Calculated properties

- Mo1 N2 Nb1 (Pmm2): PBEsol cell volume V 41.03 Å³, number of formula units Z 1
- InGaSb2 (P4/nmm): HSE06 cell volume V 208.3 Å³, number of atoms in the cell 8
- Cu2CoB2O6 (P21/c): r2SCAN+U cell volume V (Z = 4) 437.8 Å³
- Bi2 Hf1 Mn1 S6 (C2/m): r2SCAN+rVV10 cell volume V 3205 Å³, number of formula units Z 14
- C₁₄H₁₀N₂NiO₄S₄ (P1̄): r2SCAN+rVV10 cell volume V 382.9 Å³, number of atoms in the cell 35
- Cu1 Sb1 Sc1 (P6̄m2): r2SCAN cell volume V 120.4 Å³, number of formula units Z 2
- Rh2As (Fm-3m): r2SCAN cell volume V (12 atoms) 184.3 Å³
- Al1 As4 In2 Y1 (I4/mmm): r2SCAN cell volume V (16 atoms) 360.6 Å³
- Al1 B1 P2 (Pmn2₁): LDA cell volume V (Z = 2) 122.4 Å³
- Ag5 La3 Zn6 (Immm): r2SCAN cell volume V (Z = 2) 574.6 Å³, volume per atom 20.52 Å³
- hexagonal tantalum disilicide: r2SCAN cell volume V (Z = 3) 129.7 Å³, volume per atom 14.41 Å³
- Ca2PdF6 (Cmce): r2SCAN+rVV10 cell volume V 477.7 Å³, number of atoms in the cell 36, volume per atom 13.27 Å³
- Cs2Li2ZrS4 (C222): r2SCAN+rVV10 cell volume V 508.7 Å³, number of formula units Z 2, volume per atom 28.26 Å³
- Si6 Ta1 V2 (C222): MACE-MPA-0 (machine-learned potential) cell volume V 240.0 Å³, number of atoms in the cell 18
- LaNbGe (P4/nmm): HSE06 cell volume V (6 atoms) 141.2 Å³
- In1 O6 Sr2 Ta1 (C2/m): OFR2 cell volume V (Z = 2) 268.0 Å³, volume per atom 13.40 Å³
- Au1 B1 Se2 (I4̄2d): HSE06 cell volume V 301.4 Å³, number of atoms in the cell 16, volume per atom 18.84 Å³
- Al1 Ba1 In1 Pd1 (R3m): PET-MAD-S 1.6 (machine-learned potential) cell volume V (hexagonal axes, Z = 3) 324.7 Å³
- defect stannite zinc indium selenide (I4̄2m): PBE cell volume V 396.3 Å³, number of atoms in the cell 14
- ordered Ba₀.₂₅Ca₀.₂₅Sr₀.₅Au₂ (C2/m): PET-OMat-S (machine-learned potential) cell volume V 633.3 Å³, number of atoms in the cell 24
- Ge1 Ni1 Zn1 (Pnma): r2SCAN cell volume V (12 atoms) 170.9 Å³
- ordered Hf₀.₅Ti₀.₅GeO₄ (Imm2): SevenNet-0 (machine-learned potential) cell volume V 258.2 Å³, number of atoms in the cell 24, volume per atom 10.76 Å³
- ordered Ba₀.₅Sr₀.₅TiO₃ (P4mm): PBEsol+U cell volume V 122.5 Å³, number of atoms in the cell 10
- Br2 Cr2 O1 Te1 (Pmm2): rev-vdW-DF2 cell volume V 144.2 Å³, number of formula units Z 1, volume per atom 24.04 Å³